Calculated properties

| crystal | space group | system | method | remark | result |
|---|---|---|---|---|---|
| (31-1)-oriented Ca<sub>2</sub>N<sub>4</sub>ScTa surface | P2/m, #10 | Ca2N4ScTa termination above Ca2N4ScTa, from the bulk band edges | HSE06 | - | E<sub>vac</sub> − E<sub>VBM</sub> 3.31 eV |
| Ru<sub>4</sub>Sc<sub>3</sub>V | P4/mmm, #123 | Zr at the Sc position (14-fold site), 1 of 12 replaced | PBEsol | - | substitution energy E<sub>sub</sub> -0.29 eV |
| Ni2In-type CaH2 | P63/mmc | - | r2SCAN | has imaginary modes | minimum phonon frequency (negative if imaginary) -534 cm^-1; largest phonon frequency in the Brillouin zone 1282 cm^-1; maximum ω<sub>LO</sub>(Γ) 1282 cm^-1 |
| B2 TiRe(100)/hexagonal WC(10-10), fit 3 | - | - | r2SCAN+rVV10 | - | work per unit area to separate the interface into two free surfaces 6.23 J/m²; d<sub>min</sub> (film–substrate) 1.99 Å; junction contact potential -0.882 eV |
| PV | P-6m2, #187 | - | PBEsol+SOC | - | D(E) averaged from about 0.4 eV below to about 0.4 eV above E<sub>F</sub> 0.489 states/eV per atom |
| InMoO<sub>4</sub> | Cmmm, #65 | at a temperature of 600 K | r2SCAN+U | - | cubic force at classical thermal amplitudes (% of harmonic) 20; 4ph percentage of the scattering rate of heat-carrying modes 16; wave-like tunneling share of κ<sub>L</sub> in percent 9 |
| MgS | Cmc2<sub>1</sub>, #36 | - | PBEsol | - | θ<sub>D</sub> from elastic constants 347.9 K |
| CScY | P3m1, #156 | - | r2SCAN+rVV10 | - | formation energy -0.42 eV atom⁻¹ |
| NaInCr<sub>2</sub>O<sub>8</sub>·2H<sub>2</sub>O | C2/m, #12 | p-type conduction | HSE06 + spin-orbit coupling | - | absolute Seebeck coefficient S(T = 300 K) at doping level N = 1e+18 cm⁻³ 691 μV K⁻¹; absolute Seebeck coefficient S(T = 300 K) at doping level N = 1e+19 cm⁻³ 493 μV K⁻¹; absolute Seebeck coefficient S(T = 300 K) at doping level N = 1e+20 cm⁻³ 301 μV K⁻¹; absolute Seebeck coefficient S(T = 300 K) at doping level N = 1e+21 cm⁻³ 134 μV K⁻¹ |
| spinel MgO<sub>4</sub>Rh<sub>2</sub> | - | p-type conduction | r2SCAN + spin-orbit coupling | The undoped crystal's own electrons and holes change the coefficient by 10 μV/K or more up to 10¹⁸ per cm³ at 900 K, and the second set's often at heavier doping and lower temperature too. Those values hang on the gap, and on giving electrons and holes the same relaxation time. r2SCAN usually makes a gap too narrow. HSE06 gives these bands a gap of 3.12 eV; The holes are so heavy that they may hop rather than move in bands, which the calculation assumes | absolute Seebeck coefficient S(T = 600 K) at doping level N = 1e+18 cm⁻³ 873 μV K⁻¹; absolute Seebeck coefficient S(T = 600 K) at doping level N = 1e+19 cm⁻³ 675 μV K⁻¹; absolute Seebeck coefficient S(T = 600 K) at doping level N = 1e+20 cm⁻³ 477 μV K⁻¹; absolute Seebeck coefficient S(T = 600 K) at doping level N = 1e+21 cm⁻³ 280 μV K⁻¹ |
| GaNbO<sub>4</sub> | P2<sub>1</sub>2<sub>1</sub>2, #18 | - | r2SCAN | - | crystallographic density D<sub>x</sub> 5.843 g/cm3; average distance from each atom to its closest neighbor 1.940 Å; lattice parameter along the a axis 4.619 Å; lattice parameter b 4.960 Å; lattice parameter c 5.623 Å; mean bond length between the Ga site and its 6 nearest neighbours 2.019 Å |
| CaH<sub>2</sub>O<sub>2</sub> | C2/c, #15 | negative charge carriers (e⁻) | r2SCAN + spin-orbit coupling | - | absolute Seebeck coefficient S(T = 900 K) at doping level N = 1e+18 cm⁻³ -546 μV K⁻¹; absolute Seebeck coefficient S(T = 900 K) at doping level N = 1e+19 cm⁻³ -349 μV K⁻¹; absolute Seebeck coefficient S(T = 900 K) at doping level N = 1e+20 cm⁻³ -166 μV K⁻¹ |